{"formula": "orthorhombic IrPS", "sg": "Pmn21, #31", "case": "temperature: 600", "xc": "self-consistent phonons (a learned potential corrected by PBEsol, on DFT's structure as the potential relaxed it when warm)", "lattice vibrational contribution to the entropy at 600 K within SCPH on a PBEsol-corrected potential [J/(mol K)]": 109.2, "T_min for dynamical stability (SCPH, PBEsol-corrected MLIP) [K]": 0.0}